First-principles data

formula, symmetry, case, theory, remark, result
TaNb5C4, C2/m, -, DFT-r2SCAN, -, average partial charge on tantalum by Bader partitioning 1.98 e; average partial charge on niobium by Bader partitioning 1.14 e; average partial charge on carbon by Bader partitioning -1.92 e
InCu4Gd, F-43m, -, DFT-r2SCAN, -, Gd 5d electron count per atom (filled states) 2.5; barycentre of the filled part of the Gd 5d band referenced to the Fermi energy -3.14 eV; Gd 4f electron count per atom (filled states) 7.1; barycentre of the filled part of the Gd 4f band referenced to the Fermi energy -5.30 eV; Cu 3d electron count per atom (filled states) 9.7; barycentre of the filled part of the Cu 3d band referenced to the Fermi energy -3.19 eV
Sn3V12Sb, Pmmm, -, DFT-r2SCAN, -, V 3d electron count per atom (filled states) 4.0; barycentre of the filled part of the V 3d band referenced to the Fermi energy -1.50 eV; Sn 5s electron count per atom (filled states) 1.3; barycentre of the filled part of the Sn 5s band referenced to the Fermi energy -8.61 eV; Sn 5p electron count per atom (filled states) 3.3; barycentre of the filled part of the Sn 5p band referenced to the Fermi energy -3.42 eV
ordered Sn0.75Ge0.25O, P1, -, r2SCAN+rVV10, -, density 5.643 g/cc; mean nearest-neighbour distance 2.004 Å; a-axis length 4.975 Å; b-axis lattice constant 5.264 Å; cell parameter along the c axis 5.539 Å; Ge–neighbour distance averaged over the 3 closest atoms 1.906 Å
Pd2La2O5, P42/m, "H interstitial (H_i), under the most favorable growth conditions for the defect", r2SCAN with HSE06 band edges, -, formation energy at the VBM for charge state +1 -0.07 eV; formation energy at the VBM for charge state 0 2.46 eV; formation energy at the VBM for charge state -1 4.55 eV
(100) SnIr2U2 surface, P4/mbm, "outermost layer Sn, subsurface Ir", DFT-r2SCAN, -, WF 4.26 eV
WSb2S, C2/m, -, DFT-HSE06, -, calculated electronic band gap 0.00 eV
HfCuYS4, Imma, -, GAM, -, calculated electronic band gap 0.32 eV
ZnSiO3, Pbca, -, DFT-r2SCAN, without LO-TO splitting, highest Γ-point phonon frequency 1114 cm-1
RhNbBaAs2, I-4m2, -, DFT-r2SCAN, -, avg. Bader vol. (Ba) 26.8 Å³; avg. Bader vol. (Nb) 15.4 Å³; avg. Bader vol. (Rh) 20.7 Å³; avg. Bader vol. (As) 25.7 Å³
NiGe4, I4/mmm, -, DFT-r2SCAN, -, NN Ni–Ge separation 2.46 Å
In2CdSiAs4, I-42m, holes, r2SCAN with spin–orbit coupling, "The undoped crystal's own electrons and holes change the coefficient by 10 μV/K or more up to 10¹⁹ per cm³ at 900 K, and the second set's often at heavier doping and lower temperature too. Those values hang on the gap, and on giving electrons and holes the same relaxation time. r2SCAN usually makes a gap too narrow. HSE06 gives these bands a gap of 0.94 eV", 900 K Seebeck coefficient when doped to 1e+18 carriers per cubic centimeter 170 μV K⁻¹; 900 K Seebeck coefficient when doped to 1e+19 carriers per cubic centimeter 463 μV K⁻¹; 900 K Seebeck coefficient when doped to 1e+20 carriers per cubic centimeter 283 μV K⁻¹; 900 K Seebeck coefficient when doped to 1e+21 carriers per cubic centimeter 125 μV K⁻¹
Ru2NiZrB, P4/mmm, -, DFT-r2SCAN, -, heat of formation -0.50 eV atom⁻¹
Co6USc3Ge2, P3m1, +1% (0001) biaxial strain, DFT-r2SCAN, -, volume 14.1 Å3/atom
ordered SrSn1.5Ge0.5, Pmm2, -, DFT-r2SCAN, -, unscreened free-carrier plasma energy ħω_p 4.62 eV; lowest bare plasma energy over all polarisations 3.85 eV; ħω of the lowest plasmon 11.57 eV; solar absorptivity of the opaque material 47 %; daylight transmittance of a 10 nm film 29 %; width of the photon-energy range with hyperbolic dispersion 0.61 eV
In2Y2SeS3, P3m1, -, r2SCAN and r2SCAN+rVV10, -, largest electro-optic tensor element rij 7.36 pm/V; largest EO figure of merit n³r 182 pm/V; largest electro-optic n³r normalised to the permittivity along the field 3.61 pm/V
MnFe5P6O24, P1, -, r2SCAN+U, -, ΔE_hull 49 meV/atom; density 3.51 g/cc
Al2FeB2, P4/mbm, -, r2SCAN with spin–orbit coupling, -, Fe orbital magnetic moment (spin quantization axis along c) 0.010 μB
NiGa2VO6, C2/c, -, r2SCAN+U, -, net spin moment 0.00 Bohr magnetons per atom
InIrTb4, F-43m, -, DFT-r2SCAN, -, total DOS at the Fermi energy calculated with SOC 0.57 per eV per atom
Ta4Ag2O11, R-3c, -, DFT-r2SCAN, -, hole effective mass in the ab plane 7.0 m₀; mh* along c 2.5 m₀
ZnLa3, Immm, -, DFT-r2SCAN, -, width of the photon-energy range with hyperbolic dispersion 0.00 eV; mean interband ε″ (800–2500 nm) 43
Cu3ZrSc2, Cmmm, -, DFT-r2SCAN, -, avg. Bader vol. (Sc) 11.6 Å³; avg. Bader vol. (Zr) 15.9 Å³; avg. Bader vol. (Cu) 21.2 Å³
Ni2Mo3, C2/m, -, PET-OMat-S (machine-learned potential), -, lowest zone-centre optic mode frequency (negative when imaginary) 125.0 cm-1